When tetragonal Fe₂Ni₉Pd (P4/mmm, No. 123) is calculated with r2SCAN+SOC, the palladium orbital moment m_orb for S ∥ c is 0.030 Bohr magnetons and the orbital contribution to the Pd magnetic moment with spins oriented along the a axis is 0.020 Bohr magnetons.
When orthorhombic NbCoNiRh (Pmmm, No. 47) is calculated with r2SCAN+SOC, the niobium orbital moment m_orb for S ∥ c is -0.006 Bohr magnetons, the cobalt orbital moment m_orb for S ∥ c is 0.045 Bohr magnetons, the rhodium orbital moment m_orb for S ∥ c is 0.009 Bohr magnetons, the Nb orbital moment for magnetization along the b axis is -0.006 Bohr magnetons and the Co orbital moment for magnetization along the b axis is 0.044 Bohr magnetons.